First-principles data

With AMSET without the carriers' screening of phonons (r2SCAN's bands fitted to HSE06's, with spin-orbit coupling), we obtain for Bi2In4S9 (P-3c1) a share of polar phonons in the pure crystal's scattering of electrons at 300 K of 99 %, a ratio of the best axis's peak power factor with electrons at 300 K by AMSET to the worst axis's at that doping of 1.0, a peak power factor with electrons at 300 K by AMSET along the best axis of 3.4 μW/(cm K²), a conductivity with 10¹⁹ electrons per cm³ at 300 K by AMSET of 101 S/cm and a mobility with 10¹⁹ electrons per cm³ at 300 K by AMSET of 63 cm²/(V s).